## TaMg2N3 (space group C2/m), S_N center, site 8j at 0.25 0.17 0.27
r2SCAN with HSE06 band edges results
remark: further charges may be stable
transition level above valence band (+1/0): 2.13 eV
transition level below conduction band (+1/0): 0.00 eV

## non-crystalline O-Ge (33.3 at.% Ge, balance O), Rh_Ge center, mean over sites
HSE06 results
remark: this method failed its lab check; a learned potential made the glass
transition level above valence band (+1/0): 1.61 eV
transition level below conduction band (+1/0): 3.62 eV
transition level above valence band (0/-1): 3.30 eV
transition level below conduction band (0/-1): 1.92 eV